Simulation summary

* Y4Mg3Cu2 [C2/m]: r²SCAN E above hull 82 meV per atom, cohesive energy (E_coh) 3.36 eV/atom, electronic DOS g(E_F) 0.67 per eV per atom, unenhanced Sommerfeld coefficient γ 14.22 mJ/(mol K²), mass per unit volume 4.21 g/cm³
* MnPt6Sn [P4/mmm, tetragonal]: r²SCAN E above hull 12 meV per atom, cohesive energy (E_coh) 5.51 eV/atom, electronic DOS g(E_F) 0.73 per eV per atom, unenhanced Sommerfeld coefficient γ 13.68 mJ/(mol K²), mass per unit volume 17.82 g/cm³, formation energy per atom including spin-orbit coupling -0.411 eV/atom
* Pt2AgSn4 [R-3m, rhombohedral]: r²SCAN E above hull 16 meV per atom, cohesive energy (E_coh) 4.26 eV/atom, electronic DOS g(E_F) 0.34 per eV per atom, unenhanced Sommerfeld coefficient γ 5.67 mJ/(mol K²), mass per unit volume 10.39 g/cm³, formation energy per atom including spin-orbit coupling -0.346 eV/atom
* NiAuIn4 [P4/mmm, tetragonal]: r²SCAN E above hull 2 meV per atom, cohesive energy (E_coh) 3.20 eV/atom, electronic DOS g(E_F) 0.35 per eV per atom, unenhanced Sommerfeld coefficient γ 4.98 mJ/(mol K²), mass per unit volume 9.22 g/cm³, formation energy per atom including spin-orbit coupling -0.262 eV/atom
* KTc2Cl11 [P-1, triclinic]: r²SCAN+rVV10 E above hull 28 meV per atom, cohesive energy (E_coh) 3.16 eV/atom, electronic DOS g(E_F) 0.50 per eV per atom, unenhanced Sommerfeld coefficient γ 16.7 mJ/(mol K²), mass per unit volume 3.03 g/cm³
* CuHg2InS4 [Pmn21, orthorhombic]: r²SCAN E above hull 15 meV per atom, cohesive energy (E_coh) 2.80 eV/atom, electronic DOS g(E_F) 0.003 per eV per atom, unenhanced Sommerfeld coefficient γ 0.056 mJ/(mol K²), mass per unit volume 6.24 g/cm³, formation energy per atom including spin-orbit coupling -0.432 eV/atom
* Pt4AlSi3 [Pm]: r²SCAN E above hull 0.0 meV per atom, cohesive energy (E_coh) 5.85 eV/atom, electronic DOS g(E_F) 0.20 per eV per atom, unenhanced Sommerfeld coefficient γ 3.68 mJ/(mol K²), mass per unit volume 12.22 g/cm³, formation energy per atom including spin-orbit coupling -0.789 eV/atom
* BaCuSb [P-6m2, hexagonal]: r²SCAN+rVV10 E above hull 10 meV per atom, cohesive energy (E_coh) 3.88 eV/atom, electronic DOS g(E_F) 0.07 per eV per atom, unenhanced Sommerfeld coefficient γ 0.51 mJ/(mol K²), mass per unit volume 6.23 g/cm³, formation energy per atom including spin-orbit coupling -0.827 eV/atom
* CrAu14In [Amm2, orthorhombic]: r²SCAN E above hull 26 meV per atom, cohesive energy (E_coh) 3.40 eV/atom, electronic DOS g(E_F) 0.30 per eV per atom, unenhanced Sommerfeld coefficient γ 11.2 mJ/(mol K²), mass per unit volume 17.18 g/cm³, formation energy per atom including spin-orbit coupling -0.035 eV/atom
* Co5PdS8 [F-43m, cubic]: r²SCAN E above hull 27 meV per atom, cohesive energy (E_coh) 4.16 eV/atom, electronic DOS g(E_F) 0.35 per eV per atom, unenhanced Sommerfeld coefficient γ 11.5 mJ/(mol K²), mass per unit volume 5.12 g/cm³
* YbNiC2 [Amm2, orthorhombic]: r²SCAN E above hull 0.0 meV per atom, cohesive energy (E_coh) 5.84 eV/atom, electronic DOS g(E_F) 1.19 per eV per atom, unenhanced Sommerfeld coefficient γ 11.28 mJ/(mol K²), mass per unit volume 8.91 g/cm³, formation energy per atom including spin-orbit coupling -0.378 eV/atom
* Ag2TiV2Te6 [C2/m]: r²SCAN+rVV10 E above hull 106 meV per atom, cohesive energy (E_coh) 3.70 eV/atom, electronic DOS g(E_F) 0.23 per eV per atom, unenhanced Sommerfeld coefficient γ 6.1 mJ/(mol K²), mass per unit volume 6.67 g/cm³, formation energy per atom including spin-orbit coupling -0.411 eV/atom
* V5W2Al [I4/mmm, tetragonal]: r²SCAN E above hull 42 meV per atom, cohesive energy (E_coh) 5.50 eV/atom, electronic DOS g(E_F) 0.68 per eV per atom, unenhanced Sommerfeld coefficient γ 12.88 mJ/(mol K²), mass per unit volume 9.58 g/cm³, formation energy per atom including spin-orbit coupling -0.134 eV/atom
* Mn7P4 [P-6m2, hexagonal]: r²SCAN E above hull 25 meV per atom, cohesive energy (E_coh) 3.82 eV/atom, electronic DOS g(E_F) 0.51 per eV per atom, unenhanced Sommerfeld coefficient γ 13.2 mJ/(mol K²), mass per unit volume 6.11 g/cm³
* CaNi4Ge6 [I-42m, tetragonal]: r²SCAN E above hull 95 meV per atom, cohesive energy (E_coh) 4.25 eV/atom, electronic DOS g(E_F) 0.43 per eV per atom, unenhanced Sommerfeld coefficient γ 11.2 mJ/(mol K²), mass per unit volume 6.86 g/cm³
* YCu4 [I4/mmm, tetragonal]: r²SCAN E above hull 91 meV per atom, cohesive energy (E_coh) 4.05 eV/atom, electronic DOS g(E_F) 0.40 per eV per atom, unenhanced Sommerfeld coefficient γ 4.75 mJ/(mol K²), mass per unit volume 7.49 g/cm³